DFT (PBEsol) predicts that In2NP in P3m1, no. 156 has an entropy (298.15 K) of 115.40 J/(mol K).